Simulation summary

We ran r2SCAN+U+rVV10 on Co₂ClF₃ in R3̄m and found that its magnetic moment per formula unit is 0.00 μB.

We ran r2SCAN on ScIrSeS₂ in Pnma and found that its magnetic moment per formula unit is 0.00 μB.